Computed values

Compound & Space group & Theory & Formation energy relative to the convex hull [meV atom⁻¹] & Cohesive energy per atom [eV atom⁻¹] & Density of states at the Fermi level [per eV per atom] & Band-structure Sommerfeld coefficient γ_band [mJ/(mol K²)] & Density [g/cm^3] & Formation enthalpy with spin-orbit coupling [eV atom⁻¹] \\
\hline
BCo₄Hf & P6/mmm & DFT (r2SCAN) & 127 & 5.47 & 0.96 & 13.62 & 10.33 & -0.226 \\
Au₅GaZn₄ & P4/mmm & DFT (r2SCAN) & 53 & 2.76 & 0.22 & 5.3 & 13.73 & -0.181 \\